r²SCAN gives ordered Hf1.5Zr0.5N in Amm2 (at 5 GPa) a distance from zirconium to the furthest atom in its first coordination sphere of 2.263 Å and a (V − V0)/V0 of -2.337 %.